First-principles data

Formula, Space group, Functional, Heat of formation [eV per atom]
Tl2PtF6, Fm-3m, vdW-DF2, -1.95
magnesium diselenite (MgSe2O5), Pbcn, r²SCAN, -1.42
BaSrBi2S5, Cm, r²SCAN, -1.28
LiCuSi2B12, Cc, r²SCAN, -0.10
Ca2LaAg3, Cmmm, r²SCAN, -0.28
C10H10Br2CdN2, Pnnm, r2SCAN+rVV10, -0.14
Mg2Rh2P, P4/mbm, r2SCAN+SOC, -0.66
K2Al2Si3S10, Fdd2, r2SCAN+rVV10, -1.12